According to HSE06+D3, Sn3SiS4Se4 (P2/m) has a volume of the unit cell of 289.7 Å³, a number of formula units Z of 1 and a volume per atom of 24.14 Å³. At the DFT (r2SCAN) level, LuLiTe2 (#166) shows a volume of the unit cell (hexagonal axes, Z = 3) of 334.8 Å³. According to PET-OMat-S+D3(BJ) (machine-learned potential), magnesium germanium nitride (#156) has a volume of the unit cell (4 atoms) of 48.02 Å³. At the HSEsol level, zinc telluride shows a volume of the unit cell (8 atoms) of 224.1 Å³. According to DFT (LDA), Cu2BaAs2 (#139) has a volume of the unit cell (Z = 2) of 191.4 Å³. At the DFT (r2SCAN) level, Rh4WV (#10) shows a volume of the unit cell of 84.06 Å³, a number of atoms in the cell of 6 and a volume per atom of 14.01 Å³. At the hybrid DFT (HSE06) level, ZrHfSi4C6 (#8) shows a volume of the unit cell of 288.8 Å³, a number of atoms in the cell of 24 and a volume per atom of 12.03 Å³. At the DFT (r2SCAN) level, Pb3Mg2Se3TeS (#44) shows a volume of the unit cell of 536.4 Å³ and a number of atoms in the cell of 20. At the PET-OMAD-S (machine-learned potential) level, VTa6C7 (#71) shows a volume of the unit cell (28 atoms) of 298.8 Å³ and a volume per atom of 10.67 Å³. At the BEEF-vdW level, AgCuTi4 (#123) shows a volume of the unit cell of 99.30 Å³, a number of atoms in the cell of 6 and a volume per atom of 16.55 Å³. According to DFT (r2SCAN), ZrGeO4 (Cmmm) has a volume of the unit cell of 133.3 Å³ and a number of formula units Z of 2. According to DFT (r2SCAN), BaSmCuO5B (#100) has a volume of the unit cell of 224.6 Å³ and a number of atoms in the cell of 18. At the PET-MAD-S 1.6 (machine-learned potential) level, InAu3 (Fm-3m) shows a volume of the unit cell (16 atoms) of 296.6 Å³. According to r²SCAN+rVV10, Zr2N2O (#12) has a volume of the unit cell of 292.6 Å³ and a number of atoms in the cell of 20. At the hybrid DFT (HSE06) level, cadmium orthogermanate (#148) shows a volume of the unit cell (hexagonal axes, 126 atoms) of 2073 Å³. According to hybrid DFT (HSE06), AlMgSiN3 (#9) has a volume of the unit cell (Z = 4) of 252.0 Å³.